1. monoclinic aluminum niobate (C2/m, No. 12): G0W0 from r2SCAN calculated minimum direct gap minus fundamental gap from G0W0, excluding exciton binding 0.21 eV
2. Cs₂Li₂GeO₄ (P1̄, No. 2), (101) surface: DFT-r2SCAN surface IP 3.8 eV